[r²SCAN+rVV10] Se3Ta10Te [P4mm]: Ta 5d partial density of states at the Fermi level per eV per Ta atom = 0.72, Te 5s partial density of states at the Fermi level per eV per Te atom = 0.015, Te 5p partial density of states at the Fermi level per eV per Te atom = 0.21, Se 4p partial density of states at the Fermi level per eV per Se atom = 0.15
[LAK] rubidium tetrachlorocuprate [Cmce]: ΔEf = -1.75 eV per atom
[r2SCAN] MoRhPd [I4mm]: stiffness coefficient c11 = 416 GPa, stiffness coefficient c12 = 81.3 GPa, stiffness coefficient c13 = 196 GPa, stiffness coefficient c33 = 341 GPa, stiffness coefficient c44 = 128 GPa, stiffness coefficient c66 = 62.0 GPa
[HSE06] Cl4CsRb2Tl [P2/m]: calculated band gap Eg = 5.19 eV
[r2SCAN] MgHfMn2 [P1] (remark: the magnetic order is undecided): largest atom-resolved magnetic moment = 3.60 μB, saturation magnetisation μ_0M_s = 0.03 T, magnitude of the spin polarization at the Fermi level = 5 %, energy by which FM order is favored over the best competing order = -133 meV per magnetic atom
[r2SCAN] AgO8P2Sr2 [C2/m]: stiffness coefficient c44 = 11.5 GPa, stiffness coefficient c55 = 31.6 GPa, stiffness coefficient c66 = 26.7 GPa, stiffness coefficient c15 = -3.2 GPa, stiffness coefficient c25 = 7.6 GPa, stiffness coefficient c35 = -12.5 GPa
[HSE06+SOC] scheelite-type silver perrhenate, hole carriers: Seebeck coefficient α for a doping density of 1e+18/cm³ at 900 K = 865 uV/K, Seebeck coefficient α for a doping density of 1e+19/cm³ at 900 K = 666 uV/K, Seebeck coefficient α for a doping density of 1e+20/cm³ at 900 K = 468 uV/K, Seebeck coefficient α for a doping density of 1e+21/cm³ at 900 K = 269 uV/K
[r2SCAN] Al4Mn2Sc [I4/mmm]: volume per atom = 15.7 Å^3/atom
[r²SCAN+rVV10 with HSE06 band edges] BaS4SnZn [Fdd2], Sb replacing Sn (Sb_Sn), 16b site (0.11, 0.38, 0.75), under growth conditions most favorable to the defect: ΔEf(q = +1) with the Fermi energy at the VBM = -0.86 eV, ΔEf(q = 0) with the Fermi energy at the VBM = 0.95 eV, ΔEf(q = -1) with the Fermi energy at the VBM = 3.09 eV
[r²SCAN+U] FeO2Sb [R-3m]: magnetization M = 0.00 μ_B/atom
[r²SCAN+rVV10] InNb8P4Se8 [P-6m2]: ΔEf = -1.00 eV per atom
[r2SCAN] Ba2GeO6Sc [Fm-3m]: volume per atom = 13.2 Å^3/atom
[r²SCAN+D3(BJ)] MoSSeTe2W [Pm]: enthalpy of mixing ΔH_mix from the Pm end members WMoSSe3 and WMoSTe3 = 2.656 meV per atom
[vdW-DF3-opt1] LaBr2 [R3m], +2.4% biaxial strain in the (0001) plane, other dimensions held: average vF = 1.012 10⁵ m/s, strain energy = 6.943 meV per atom, mean in-plane stress σ∥ (positive = tensile) = 1.386 GPa
[r²SCAN+rVV10] K3PuSe6Y2 [C2/m]: number of electrons in occupied 4p states per Se atom = 4.8, barycentre of the filled part of the Se 4p band referenced to the valence band edge Ev = -2.37 eV
[r2SCAN] Hg2P4PbSi [I-4]: κL along a at 300 K (BTE, r2SCAN) = 1.87 W m-1 K-1, component of the lattice thermal conductivity tensor along b at 300 K (DFT-r2SCAN, BTE) = 1.87 W m-1 K-1, κL,c(300 K) from DFT (r2SCAN) + phonon BTE = 1.48 W m-1 K-1, cutoff MFP giving half of the total lattice thermal conductivity at 300 K by the BTE with the r2SCAN meta-GGA = 88.5 nm, isotropic average of the lattice thermal conductivity tensor at 300 K without isotopic disorder (phonon Boltzmann equation, r2SCAN meta-GGA) = 1.75 W m-1 K-1, 4ph scattering rate Γ_4ph normalised by the total rate for heat-carrying modes at 300 K (BTE with r2SCAN force constants) = 25.0 %
[r2SCAN] YSc4Ir5 [P4/mmm] (remark: metallic, and in good metals electrons carry most of the heat): ratio of bulk modulus to shear modulus = 2.49, longitudinal sound velocity vL = 4.70 km/s, transverse sound velocity = 2.41 km/s, Debye sound velocity vD = 2.70 km/s, TD = 311 K, minimum lattice contribution to the thermal conductivity = 0.79 W m-1 K-1
[r2SCAN] AlCrO6Ta [P42nm]: magnetization M = 0.22 μ_B/atom
[r2SCAN] BeO6PbSi2 [C2/c]: average Bader volume of Pb = 23.5 Å3, average Bader volume of Be = 1.3 Å3, average Bader volume of Si = 2.8 Å3, average Bader volume of O = 15.8 Å3
[r2SCAN] GaIr3La4 [Pmm2]: DOS at EF with SOC = 0.53 per eV per atom
[r²SCAN with HSE06 band edges] strontium thiocyanate [C2/c], Si replacing N (Si_N), in equilibrium with the competing phases the host would decompose into: defect formation energy with EF halfway between the VBM and CBM = 7.15 eV
[r2SCAN] LiO3RbTi [Cmcm]: splitting of the top two valence bands = 0.00 eV
[r2SCAN] Cu2MgRh [I-4m2]: volume per atom = 13.3 Å^3/atom
[r2SCAN] CrS4ScZn [Imma]: stiffness coefficient c11 = 145 GPa, stiffness coefficient c12 = 46.8 GPa, stiffness coefficient c13 = 64.5 GPa, stiffness coefficient c22 = 151 GPa, stiffness coefficient c23 = 67.2 GPa, stiffness coefficient c33 = 126 GPa